Calculated properties

Calculations on triclinic CaV₂O₄ in P1 with r2SCAN+U yield an elastic stiffness C45 of -5.2 GPa, an elastic stiffness C46 of 4.2 GPa and an elastic stiffness C56 of 21.7 GPa.
Calculations on C10H10Br6N2O2U in P-1 with r2SCAN+rVV10 yield an elastic stiffness C11 of 20.3 GPa, an elastic stiffness C12 of 8.9 GPa, an elastic stiffness C13 of 9.4 GPa, an elastic stiffness C22 of 21.7 GPa, an elastic stiffness C23 of 14.7 GPa and an elastic stiffness C33 of 17.3 GPa.
Calculations on monoclinic La₄IrIn₂ in C2/m with r²SCAN yield an elastic stiffness C44 of 27.6 GPa, an elastic stiffness C55 of 11.3 GPa, an elastic stiffness C66 of 15.6 GPa, an elastic stiffness C15 of -0.4 GPa, an elastic stiffness C25 of -3.4 GPa and an elastic stiffness C35 of -2.6 GPa.
With r²SCAN, we obtain for tetragonal BaYPt₂ in P4/mmm an elastic stiffness C11 of 119 GPa, an elastic stiffness C12 of 51.0 GPa, an elastic stiffness C13 of 45.2 GPa, an elastic stiffness C33 of 139 GPa, an elastic stiffness C44 of 19.5 GPa and an elastic stiffness C66 of 27.3 GPa.
With r2SCAN+U, we obtain for triclinic Ni₂FeGeO₆ in P1 an elastic stiffness C11 of 358 GPa, an elastic stiffness C12 of 166 GPa, an elastic stiffness C13 of 143 GPa, an elastic stiffness C22 of 344 GPa, an elastic stiffness C23 of 139 GPa and an elastic stiffness C33 of 332 GPa.
Calculations on rhombohedral CaAg₄In₂ in R3̄m with r²SCAN (remark: elastically unstable) yield an elastic stiffness C11 of 107 GPa, an elastic stiffness C12 of 48.8 GPa, an elastic stiffness C13 of 30.0 GPa, an elastic stiffness C33 of 55.0 GPa, an elastic stiffness C44 of -1.6 GPa and an elastic stiffness C14 of 12.5 GPa.
With r2SCAN+rVV10, we obtain for trigonal GeSb₄Se₇ in P3̄m1 an elastic stiffness C11 of 96.0 GPa, an elastic stiffness C12 of 26.0 GPa, an elastic stiffness C13 of 20.7 GPa, an elastic stiffness C33 of 41.8 GPa, an elastic stiffness C44 of 21.5 GPa and an elastic stiffness C14 of 10.0 GPa.
Calculations on AuInO2 in P63/mmc with r²SCAN yield an elastic stiffness C11 of 185 GPa, an elastic stiffness C12 of 82.2 GPa, an elastic stiffness C13 of 113 GPa, an elastic stiffness C33 of 352 GPa and an elastic stiffness C44 of 15.6 GPa.